hexagonal W<sub>2</sub>Mn<sub>3</sub>Si (space group P6<sub>3</sub>/mmc, hexagonal) by r²SCAN → G 158 GPa, E-modulus 391 GPa